First-principles data

Within r2SCAN+rVV10, Sc2TiSnO6 [R-3] is found to have a magnetic moment per atom of 0.0 μ_B/atom. monoclinic CrFeAs4 [P2/m] was studied in DFT-r2SCAN, where its magnetic moment per atom equals 0.0 μ_B/atom. Within DFT-r2SCAN, HfTi3Fe2 [P4/mmm] is found to have a magnetic moment per atom of 0.1 μ_B/atom. trigonal Cu3P2Se8 [P-3m1] was studied in r2SCAN+rVV10, where its magnetic moment per atom equals 0.0 μ_B/atom. Within rMS-RPBEl, tetragonal EuNiSnGe2 [I4mm] is found to have a magnetic moment per atom of 1.4 μ_B/atom. CaMn2Sn2 [I4/mmm] was studied in DFT-HSE06, where its magnetic moment per atom equals 0.0 μ_B/atom. Within DFT-r2SCAN, hexagonal Mg3MnN3 [P63/mmc] is found to have a magnetic moment per atom of 0.0 μ_B/atom. monoclinic Pd4PbSnBi2 [Cm] was studied in r2SCAN+rVV10, where its magnetic moment per atom equals 0.0 μ_B/atom. Within DFT-r2SCAN, CuV2O4 [Fd-3m] (remark: not the ground state) is found to have a magnetic moment per atom of 0.4 μ_B/atom. Within rVV10+SOC, NpSi2 [C2/c] is found to have a magnetic moment per atom of 0.0 μ_B/atom. tetragonal LaMn2Si2C [P4/mmm] was studied in DFT-r2SCAN, where its magnetic moment per atom equals 0.0 μ_B/atom. Within r2SCAN+U+rVV10, orthorhombic NiPNO5 [Pmn21] is found to have a magnetic moment per atom of 0.0 μ_B/atom. tetragonal EuSrTi2O6 [I-42m] was studied in DFT-HSE06, where its magnetic moment per atom equals 0.7 μ_B/atom. rhombohedral Y4InN5 [R3m] was studied in DFT-r2SCAN, where its magnetic moment per atom equals 0.0 μ_B/atom. Within DFT-r2SCAN, trigonal EuNb2V2 [P-3m1] (remark: the magnetic order is undecided) is found to have a magnetic moment per atom of 0.0 μ_B/atom. Within DFT-r2SCAN, tetragonal Sr4OF6 [P42/nmc] is found to have a magnetic moment per atom of 0.0 μ_B/atom. rhombohedral Cs3HgMn2Br9 [R3m] was studied in r2SCAN+U+rVV10, where its magnetic moment per atom equals 0.0 μ_B/atom. Within r2SCANh, trigonal BaMgZnP2 [P3m1] is found to have a magnetic moment per atom of 0.0 μ_B/atom. orthorhombic BiCu3O6 [Cmmm] was studied in DFT-r2SCAN, where its magnetic moment per atom equals 0.4 μ_B/atom. Within r2SCAN+U, triclinic Mn2FeAlO6 [P1] is found to have a magnetic moment per atom of 0.3 μ_B/atom. MnNiPd6 [P4/mmm] was studied in DFT-r2SCAN, where its magnetic moment per atom equals 0.9 μ_B/atom. Within rMS-RPBEl, cubic Ni8N [Fm-3m] is found to have a magnetic moment per atom of 0.4 μ_B/atom. Within r2SCAN+U, Mn2P3O10 [P21/m] is found to have a magnetic moment per atom of 0.6 μ_B/atom. monoclinic SrGa2UBr8 [P2/m] was studied in r2SCAN+U, where its magnetic moment per atom equals 0.2 μ_B/atom.